Within DFT-r2SCAN, colquiriite-type lithium strontium aluminum fluoride is found to have a u$_{rms}$ of Li along c at 298 K of 0.139 Å, a square root of the mean-square displacement (MSD) of Li along an axis normal to c at 298 K of 0.116 Å, a u$_{rms}$ of Sr along c at 298 K of 0.082 Å, a square root of the mean-square displacement (MSD) of Sr along an axis normal to c at 298 K of 0.106 Å, a u$_{rms}$ of Al along c at 298 K of 0.096 Å and a square root of the mean-square displacement (MSD) of Al along an axis normal to c at 298 K of 0.088 Å.
NaMgTiCl6 (C2/c) was studied in r2SCAN+U, where its distance to the convex hull equals 0.0 meV per atom and its volumetric mass density equals 2.39 g/cm3.
Ca$_4$PtAg$_3$ (Pm) was studied in DFT-r2SCAN, where its average Bader charge of Ca equals 1.36 e, its average Bader charge of Pt equals -1.90 e and its average Bader charge of Ag equals -1.18 e.
Holes in the valence band of SrV$_2$F$_{12}$ (P$\bar{4}$m2) was studied in r2SCAN with spin–orbit coupling (remark: The holes are so heavy that they may hop rather than move in bands, which the calculation assumes), where its maximum power factor per unit relaxation time (PF/τ) at 300 K equals 3.0 ×10¹⁰ W/(m K² s), its maximum power factor per unit relaxation time (PF/τ) at 600 K equals 4.7 ×10¹⁰ W/(m K² s) and its maximum power factor per unit relaxation time (PF/τ) at 900 K equals 7.6 ×10¹⁰ W/(m K² s).
SrIn(BF4)F2 (P1) was studied in r2SCAN and r2SCAN+rVV10 (remark: signs depend on the cell's orientation), where its ionic Pockels coefficient r11 equals -2.74 pm/V, its ionic Pockels coefficient r12 equals -2.97 pm/V, its ionic Pockels coefficient r61 equals 0.58 pm/V, its ionic Pockels coefficient r23 equals -1.10 pm/V, its ionic Pockels coefficient r31 equals -0.62 pm/V and its ionic Pockels coefficient r13 equals -1.21 pm/V.
Y$_5$Sc$_4$In$_4$ (I4/m) was studied in DFT-r2SCAN, where its electric field gradient V$_{zz}$ at Sc equals 2.70 ×10²¹ V/m², its electric field gradient asymmetry η at the scandium nucleus equals 0.10, its modulus of the scandium nuclear quadrupole coupling e²Qq/h equals 14.4 MHz, its highest ν$_{NQR}$(Sc) equals 3.07 MHz, its electric field gradient V$_{zz}$ at In equals 4.72 ×10²¹ V/m² and its electric field gradient asymmetry η at the indium nucleus equals 0.55.
Within DFT-HSE06, barium on the cesium site in Cs$_2$RbInP$_2$ (Ibam) is found to have a trap level E$_t$ − E$_v$ (+1/0) of 1.53 eV and a trap depth E$_c$ − E$_t$ (+1/0) of 0.03 eV.
Sr2NiSbO6 (C2/m) was studied in r2SCAN+U, where its density of states at the Fermi energy equals 0.021 per eV per atom.
Within DFT-HSE06, the VIrGe (100) surface (F$\bar{4}$3m) (Ir termination above VGe, from the bulk band edges) is found to have a valence band maximum below the vacuum level of 5.32 eV.
Within r2SCAN with HSE06 band edges, interstitial F in LiAsF6 (R-3) is found to have an unpaired-spin count for q = +1 of 0.00, an unpaired-spin count for q = 0 of 1 and an unpaired-spin count for q = -1 of 0.00.
Within r2SCAN+rVV10, KPrTe$_4$ (P4/nbm) (remark: 4f levels left out) is found to have a pressure coefficient of the band gap dE_g/dP of -20.4 meV/GPa, a calculated derivative of the band gap with respect to ln V of 0.55 eV, a calculated dE_g^dir/d ln V of 1.49 eV and a bulk modulus of 27.0 GPa.
Within DD-RSH-CAM, interstitial indium in brownmillerite-type Sr$_2$In$_2$O$_5$ (remark: further charges may be stable) is found to have a trap level E$_t$ − E$_v$ (+3/+1) of 2.65 eV, a trap depth E$_c$ − E$_t$ (+3/+1) of 0.91 eV, a trap level E$_t$ − E$_v$ (+1/0) of 3.53 eV and a trap depth E$_c$ − E$_t$ (+1/0) of 0.03 eV.